First-principles data

We ran r²SCAN with HSE06 band edges on a substitutional Sb impurity at the Te site in magnesium orthotellurate (R-3) (Wyckoff 3a (0, 0, 0), at the chemical potential limit that most favors the defect) (remark: further charges may be stable) and found that its defect formation energy with E_F halfway between the VBM and CBM is 0.59 eV.